DFT results

r²SCAN+rVV10 with HSE06 band edges predicts that In vacancy in InAlSb2 (space group R3m) (in the growth that favours it most) (remark: further charges may be stable) has a formation energy E_f of the defect with charge -2 for a Fermi level at the top of the valence band of 2.82 eV and a formation energy E_f of the defect with charge -3 for a Fermi level at the top of the valence band of 3.44 eV.

r2SCAN gives orthorhombic Mn3B4 (space group Immm, no. 71) a manganese phonon band centre of 259 cm-1 and a boron phonon band centre of 606 cm-1.